First-principles data

formula & symmetry & system & functional & remark & result \\
\hline
Sr$_{2}$ZnPdO$_{5}$ & Cmc2$_{1}$ & oxygen monovacancy, site 4a at 0 0.36 0.68 & r2SCAN with HSE06 band edges & - & (+1/0) thermodynamic transition level above the valence band edge 1.11 eV; (+1/0) thermodynamic transition level below the conduction band edge 0.81 eV \\
V$_{4}$GaGe & P4/mmm & -2% biaxial strain in the (001) plane & mBEEF & - & volume 13 A^3/atom \\
amorphous Si58Al42 oxynitride with 55% N & - & - & r2SCAN+rVV10 & a learned potential made the glass & ion-clamped dielectric constant 3.39; ε$_{static}$ 7.98 \\
SrNiSnGe2 & I4mm & - & PBEsol+DMFT & - & largest paramagnetic-state d-shell local moment at long times 0.041 μB; instantaneous d-shell moment (maximum over sites) 0.966 μB; quasiparticle mass renormalization 1.087 \\
K$_{2}$SCl$_{4}$Br$_{2}$ & I4/mmm & - & SCAN & - & calculated band gap E$_{g}$ 1.9 eV \\
Ca2Ga2O5 & Ima2 & - & DFT-r2SCAN & - & static ε$_{r}$ 14 \\
Au$_{3}$NbTe$_{2}$Se$_{2}$ & Cmm2 & - & r2SCAN+rVV10 & - & principal EFG component V$_{zz}$ at the Se site -12.9 ×10²¹ V/m²; asymmetry parameter η of the Se EFG tensor 0.03 \\
MgSe$_{2}$O$_{6}$F$_{2}$ & P-3 & - & r2SCAN+rVV10 & - & B/G ratio 1.35; longitudinal speed of sound 3.68 km/s; transverse wave speed c$_{T}$ 2.24 km/s; average speed of sound 2.48 km/s; θ$_{Debye}$ 304 K; minimum lattice thermal conductivity κ$_{min}$ 0.77 W m-1 K-1 \\
Sc$_{2}$PtCuAl$_{4}$ & Amm2 & - & DFT-r2SCAN & - & nearest-neighbour Cu–Al distance 2.48 Å; nearest-neighbour Pt–Al distance 2.52 Å; nearest-neighbour Sc–Cu distance 2.71 Å; nearest-neighbour Sc–Pt distance 2.74 Å \\
ZrSiTe & - & freestanding sheet, +3% uniaxial strain along a shortest lattice vector, other dimensions held & DFT-r2SCAN & doubtful & total energy per atom referenced to zero strain 11.22 meV/atom \\
rhodochrosite (manganese carbonate) & R3̄c, no. 167 & - & HSE06+D3 & D3 may have made this false; in its own antiferromagnetic order & net spin moment 0.0 μB per atom \\
CaCo$_{4}$O$_{8}$ & C2/m & - & DFT-HSE06 & - & max. abs. magnetic moment per Co atom (within atomic spheres) 1.02 μB \\
RbCdCrBr$_{6}$ & P312 & - & r2SCAN+U+rVV10 & - & nearest-neighbour Cr–Br distance 2.53 Å; nearest-neighbour Cd–Br distance 2.76 Å; nearest-neighbour Rb–Br distance 3.37 Å \\
YMnAlO$_{5}$ & Pbam & - & r2SCAN+U & - & shear modulus μ 108 GPa; Young's modulus of elasticity 274 GPa; Poisson's ratio (μ) 0.27; mass per unit volume 4.95 g/cc; B 193 GPa; elastic anisotropy (universal index) 0.23 \\
TmCrO3 & Pnma & - & DFT-r2SCAN & - & formation energy -3.3 eV/atom \\
C6H18HgMnN4Sb2Se5 & P-1 & - & r2SCAN+rVV10 & - & convex hull distance ΔE$_{hull}$ 70 meV/atom; energy of cohesion 3.78 eV/atom; mass per unit volume 3.75 g/cc; heat of formation with spin-orbit effects included -0.244 eV/atom \\